DFT results

1. La1 Ni1 Rh1 Si2 [No. 119]: r²SCAN quadrupole coupling size (Ni) 13.7 MHz, highest NQR line (Ni) 6.87 MHz, field gradient Vzz (Rh) -4.92 ×10²¹ V/m², field gradient's asymmetry (Rh) 0.00, field gradient Vzz (Si) 2.64 ×10²¹ V/m², field gradient's asymmetry (Si) 0.51